{"formula": "intermetallic PrNi2Sn2", "sg": "I4/mmm", "xc": "r²SCAN", "unit cell volume (10 atoms) [Å³]": 204.1, "volume per atom [Å³]": 20.41}
{"formula": "PtCu3", "sg": "Pmmm", "xc": "EAM (force field)", "remark": "doubtful: it relaxed to a cell whose proportions differ from the given one's by over 8%", "cell volume [Å³]": 47.59, "number of formula units Z": 1}
{"formula": "Ba2RbP5O15", "sg": "Pc", "xc": "HSE", "conventional cell volume [Å³]": 711.6, "number of atoms in the cell": 46, "volume per atom [Å³]": 15.47}
{"formula": "BaAu3Ni2", "sg": "P6/mmm", "xc": "HSE", "cell volume V (Z = 1) [Å³]": 114.8}
{"formula": "intermetallic Zr3Ti2Mn3", "sg": "C2", "xc": "r²SCAN", "unit cell volume (48 atoms) [Å³]": 881.8}
{"formula": "intermetallic LaPt2Al3", "sg": "C2/m", "xc": "r²SCAN", "cell volume V (Z = 6) [Å³]": 681.5}
{"formula": "Zr2TiN4", "sg": "I-42d", "xc": "r²SCAN", "unit cell volume [Å³]": 300.4, "number of formula units Z": 4, "volume per atom [Å³]": 10.73}
{"formula": "ThCr2Si2-type TlCo2S2", "sg": "I4/mmm", "xc": "r²SCAN", "unit-cell volume [Å³]": 188.3, "number of formula units Z": 2}